First-principles data

r²SCAN gives Al₃ZnLa₄ (space group P4/mmm, #123) an ε″ (interband, 0.5 eV) of 30, an ε″ (interband, 0.75 eV) of 23, an ε″ (interband, 1 eV) of 34, an ε″ (interband, 1.25 eV) of 46, an ε″ (interband, 1.5 eV) of 37 and an ε″ (interband, 2 eV) of 22.
r²SCAN predicts that Y2ZrGa9 (space group P4/mmm) has an ε″ (interband, 3 eV) of 15 and an ε″ (interband, 5 eV) of 7.5.
r²SCAN predicts that Ni3As2 (space group Ibam) has an ε″ (interband, 0.5 eV) of 58, an ε″ (interband, 0.75 eV) of 48, an ε″ (interband, 1 eV) of 49, an ε″ (interband, 1.25 eV) of 38, an ε″ (interband, 1.5 eV) of 33 and an ε″ (interband, 2 eV) of 23.
r²SCAN predicts that CuIr₂La₄ (space group C2/m, #12) has an ε″ (interband, 3 eV) of 11 and an ε″ (interband, 5 eV) of 7.7.
r²SCAN gives AlIn₂Y₃ (space group Cmmm, #65) an ε″ (interband, 0.5 eV) of 9.2, an ε″ (interband, 0.75 eV) of 14, an ε″ (interband, 1 eV) of 29, an ε″ (interband, 1.25 eV) of 43, an ε″ (interband, 1.5 eV) of 37 and an ε″ (interband, 2 eV) of 26.
r²SCAN predicts that NiCa₂P₂ (space group C2/m, #12) has an ε″ (interband, 3 eV) of 8.0 and an ε″ (interband, 5 eV) of 6.1.
r²SCAN gives Cu₄ZrSc₃ (space group P4/mmm, #123) an ε″ (interband, 0.5 eV) of 86, an ε″ (interband, 0.75 eV) of 53, an ε″ (interband, 1 eV) of 21, an ε″ (interband, 1.25 eV) of 12, an ε″ (interband, 1.5 eV) of 9.9 and an ε″ (interband, 2 eV) of 8.9.
r²SCAN predicts that GaZn₂NiLa (space group P4/mmm, #123) has an ε″ (interband, 3 eV) of 12 and an ε″ (interband, 5 eV) of 7.8.
r²SCAN predicts that Sc5CBi2Sb (space group P4/mmm) has an ε″ (interband, 0.5 eV) of 32, an ε″ (interband, 0.75 eV) of 22, an ε″ (interband, 1 eV) of 18, an ε″ (interband, 1.25 eV) of 13, an ε″ (interband, 1.5 eV) of 12 and an ε″ (interband, 2 eV) of 12.
r²SCAN predicts that AlInCu₂Pd₂Zr₂ (space group P4̄m2, #115) has an ε″ (interband, 3 eV) of 11 and an ε″ (interband, 5 eV) of 14.
r²SCAN+rVV10 predicts that SnBaTe₂F (space group P4/nmm, #129) has an ε″ (interband, 0.5 eV) of 2.3, an ε″ (interband, 0.75 eV) of 3.9, an ε″ (interband, 1 eV) of 11, an ε″ (interband, 1.25 eV) of 7.9, an ε″ (interband, 1.5 eV) of 10 and an ε″ (interband, 2 eV) of 11.
r²SCAN predicts that BaSrRh2In4 (space group Amm2) has an ε″ (interband, 3 eV) of 11 and an ε″ (interband, 5 eV) of 5.3.
r²SCAN predicts that Ag₂Mg₄La (space group P4₂/mnm, #136) has an ε″ (interband, 3 eV) of 7.6 and an ε″ (interband, 5 eV) of 3.2.
r²SCAN gives NiHf₂ (space group C2/m, #12) an ε″ (interband, 3 eV) of 14 and an ε″ (interband, 5 eV) of 8.1.
r²SCAN predicts that Y4PtSeS2 (space group P2/m) has an ε″ (interband, 3 eV) of 4.8 and an ε″ (interband, 5 eV) of 6.1.
r²SCAN predicts that Ga₄Ti₃ (space group I4/mmm, #139) has an ε″ (interband, 0.5 eV) of 46, an ε″ (interband, 0.75 eV) of 25, an ε″ (interband, 1 eV) of 24, an ε″ (interband, 1.25 eV) of 23, an ε″ (interband, 1.5 eV) of 20 and an ε″ (interband, 2 eV) of 17.
r²SCAN predicts that Ni₂GdP₂ (space group I4/mmm, #139) has an ε″ (interband, 3 eV) of 11 and an ε″ (interband, 5 eV) of 7.9.
r²SCAN+rVV10 gives Sc₄C₂F₃ (space group P3̄m1, #164) an ε″ (interband, 0.5 eV) of 13, an ε″ (interband, 0.75 eV) of 0.01, an ε″ (interband, 1 eV) of 0.18, an ε″ (interband, 1.25 eV) of 0.87, an ε″ (interband, 1.5 eV) of 1.6 and an ε″ (interband, 2 eV) of 1.6.
r²SCAN gives Rh₂CaSrN₂ (space group P4̄m2, #115) an ε″ (interband, 3 eV) of 8.9 and an ε″ (interband, 5 eV) of 3.3.
r²SCAN gives GaAu₅Sr (space group I4̄m2, #119) an ε″ (interband, 3 eV) of 8.3 and an ε″ (interband, 5 eV) of 5.4.
r²SCAN predicts that Zr2IrAu (space group P4/mmm) has an ε″ (interband, 0.5 eV) of 85, an ε″ (interband, 0.75 eV) of 73, an ε″ (interband, 1 eV) of 50, an ε″ (interband, 1.25 eV) of 32, an ε″ (interband, 1.5 eV) of 23 and an ε″ (interband, 2 eV) of 15.
r²SCAN+rVV10 gives BiIn₂Sb (space group P4̄m2, #115) an ε″ (interband, 3 eV) of 10 and an ε″ (interband, 5 eV) of 8.9.
r²SCAN gives ZnNi₃Ti₂ (space group P4/mmm, #123) an ε″ (interband, 3 eV) of 21 and an ε″ (interband, 5 eV) of 8.7.
r²SCAN predicts that CaNi3AlB (space group P6/mmm) has an ε″ (interband, 3 eV) of 6.6 and an ε″ (interband, 5 eV) of 7.1.